Simulation summary

Compound; Symmetry; Case; Functional; Remark; Result; observed
MgGeP₂; #156; -; AM05; -; average electron speed at the Fermi level 2.555 10⁵ m/s; -
Ni3Si; Pm-3m; -0.8% uniaxial strain along [110]; DFT (PBE); -; "average electron speed at the Fermi level 1.639 10⁵ m/s; elastic strain energy 0.675 meV atom⁻¹; uniaxial tensile stress (negative in compression) -2.393 GPa"; -
AlAg; #164; -; DFT (PBE); -; average electron speed at the Fermi level 8.842 10⁵ m/s; -
BaGe; #63; -; PBEsol+SOC; doubtful; average electron speed at the Fermi level 3.175 10⁵ m/s; -
hexagonal close-packed Zn; -; -; PBEsol+D3(BJ); -; "average electron speed at the Fermi level 14.11 10⁵ m/s; free-carrier plasma energy averaged over all directions 9.346 eV; ω_p (basal plane) 8.165 eV; intraband plasma energy for polarisation parallel to the c axis 11.35 eV; bulk resistivity × MFP, directional mean 9.002 10⁻¹⁶ Ω m²; (ρλ)_ab 11.19 10⁻¹⁶ Ω m²"; plasma energy 10 eV
CaCuS2; P4/mmm; -; DFT (PBEsol); -; average electron speed at the Fermi level 7.085 10⁵ m/s; -